With HSE06, we obtain for a substitutional N impurity at the O site in Sr₇Hf(BO₃)₆ [R-3, rhombohedral] (site 18f at 0.04 0.16 0.38) a (+1/0) thermodynamic transition level above the valence band edge of 0.79 eV, a (+1/0) thermodynamic transition level below the conduction band edge of 5.33 eV, a (0/−1) thermodynamic transition level above the valence band edge of 2.27 eV and a (0/−1) thermodynamic transition level below the conduction band edge of 3.85 eV.
With r2SCAN with HSE06 band edges, we obtain for a substitutional Mg impurity at the Na site in devitrite (Na₂Ca₃Si₆O₁₆) (site 2i at 0.1 0.37 0.02) (remark: further charges may be stable) a (+1/−1) thermodynamic transition level above the valence band edge of 5.60 eV and a (+1/−1) thermodynamic transition level below the conduction band edge of 0.48 eV.
Calculations on AgMg(CO₃)₂ [P-1, triclinic] with r²SCAN yield an energy above the convex hull of 7 meV atom⁻¹, an E_coh per atom of 5.24 eV/atom and a density ρ of 4.04 g/cm³.
Calculations on the Hf vacancy in barium hafnium oxide (Ba₂Hf₃O₈) [C2/m, monoclinic] (site 4h at 0 0.26 0.5) with HSE06 (remark: further charges may be stable) yield a (+4/+3) thermodynamic transition level above the valence band edge of 0.16 eV, a (+4/+3) thermodynamic transition level below the conduction band edge of 5.54 eV, a (+3/+2) thermodynamic transition level above the valence band edge of 0.65 eV, a (+3/+2) thermodynamic transition level below the conduction band edge of 5.05 eV, a (+2/+1) thermodynamic transition level above the valence band edge of 1.24 eV and a (+2/+1) thermodynamic transition level below the conduction band edge of 4.46 eV.
Calculations on strontium rhodium silicide (SrRh₂Si₂) [Fddd, orthorhombic] with r²SCAN yield an absorption cross section per unit volume of a small sphere in water from 400 to 700 nm of 21 μm²/μm³ and an absorption cross section per unit volume of a small sphere in water from 700 to 1350 nm of 8.0 μm²/μm³.
With HSE06, we obtain for potassium sodium titanium oxide (KNaTiO₃) [C2/c, monoclinic] a theoretical direct band gap of 5.48 eV.
With r²SCAN, we obtain for the Y-In compound Y₃In₅ [Cmcm, orthorhombic] a mean Bader basin volume V_Bader of Y of 18.1 Å3 and a mean Bader basin volume V_Bader of In of 30.4 Å3.
Calculations on the (221) surface plane of yttrium indium germanide (Y₂InGe₂) [P4/mbm, tetragonal] with r²SCAN yield a surface formation energy of 0.95 J/m^2.
With a learned potential, we obtain for amorphous Se₀.₄₉₄S₀.₂₆₆Ge₀.₁₆Ga₀.₀₈ a density ρ of 3.572 g/cm³, a number density of atoms of 33.225 atoms/nm³ and a ⟨r⟩ of 2.511.
With vdW-DF-cx, we obtain for TiS2 [P63/mmc] an average DOS within approximately ±0.2 eV of the Fermi level of 0.386 states/eV per atom.
Calculations on ordered Sr₀.₅Ca₀.₅Bi₃ [Cmmm, orthorhombic] (P4/mmm order) with r²SCAN yield an average DOS within approximately ±0.4 eV of the Fermi level of 0.481 states/eV per atom.
With HSE06, we obtain for C₁₈H₁₄FNO₂ [P-1, triclinic] a theoretical direct band gap of 3.55 eV and a theoretical fundamental gap including spin–orbit effects of 3.55 eV.
Calculations on a self-trapped electron in Sr₂TiO(PO₄)₂ [Cc, monoclinic] with r²SCAN yield a trapping energy E_trap of 0.80 eV, an energy level below the conduction band minimum of 1.77 eV, a lattice deformation energy of 0.97 eV and a barrier height for site-to-site hopping of 0.17 eV.
Calculations on YAgO2 [R-3m] with r²SCAN yield a bandgap pressure coefficient αP of 19.7 meV/GPa, a theoretical dE_g/d ln V of -2.23 eV, a theoretical hydrostatic deformation potential of the lowest direct gap (dE/d ln V) of 1.04 eV and an inverse volume compressibility of 113 GPa.
Calculations on amorphous Si₀.₅₅B₀.₃₇Al₀.₀₈O₁.₇₇ with r2SCAN+rVV10 (remark: a learned potential made the glass) yield a density ρ of 2.208 g/cm³, an E of 52.097 GPa, an average cation coordination number of 3.631, an avg. bond length of 1.552 Å and a per-atom formation energy of -2.826 eV/atom.
With r²SCAN, we obtain for the Ta-Mo compound Ta₃Mo₅ [Immm, orthorhombic] a 5d orbital population per Ta atom (occupied states) of 3.9, an occupied Ta 5d band center relative to the Fermi level of -2.24 eV, a 4d orbital population per Mo atom (occupied states) of 5.3 and an occupied Mo 4d band center relative to the Fermi level of -2.29 eV.